DFT results

When KMgBi in P4/nmm is calculated with revTPSS, the average volume per atom is 34 Å3/atom. We ran r2SCAN+rVV10 on BaNi2P4 in I4/mmm and found that its ΔHf is -0.8 eV atom⁻¹.